According to PBEsol+D3, Ba2AuO2F (R-3m, no. 166) has a calculated bandgap of 2.43 eV.